Ti2Pt2GePb (space group R3m, No. 160)
functional: EV93
mh* (harmonic average over directions): 0.691 mₑ

Ga3BN4 (space group Cm, No. 8)
functional: r2SCAN shifted to the HSE06 gap
RI at 589 nm (vibration direction 26° from a): 2.27
b-axis refractive index at 589 nm: 2.27
principal refractive index at 589 nm (axis inclined 53° to c): 2.31

Cs(NH3)NH2 (space group Pnma)
functional: r2SCAN shifted to the HSE06 gap
optical absorption edge at 1 μm⁻¹ (direct transitions only): 3.73 eV
calculated absorption onset relative to the band gap: 0.11 eV
optical absorption edge at 10 μm⁻¹ (direct transitions only): 5.53 eV
direct absorption coefficient at 589 nm: 0.00 per μm
η_max of an ideal 0.5 μm thick solar cell (direct transitions only): 0.4 %

CuSbS2 (space group Cc, No. 9)
functional: DFT-r2SCAN
electron effective mass at 8° from the normal to the ab plane: 0.45 mₑ
electron effective mass along the b axis: 0.92 mₑ
me* at 8° from a: 3.5 mₑ